Computed values

We ran MS0 on tetragonal U₂Co₂Sn [P4/mbm] (remark: doubtful) and found that its volume is 17.5 Å^3/atom.